Sr2AuSi (P21/m) by DFT (r2SCAN) -> formation energy relative to the convex hull 65 meV/atom, cohesive energy (E_coh) 3.54 eV per atom, N(EF) 0.54 per eV per atom, unrenormalised electronic heat capacity coefficient 5.08 mJ/(mol K²), density 5.70 g/cm³, formation energy E_f calculated with spin–orbit coupling (SOC) -0.633 eV per atom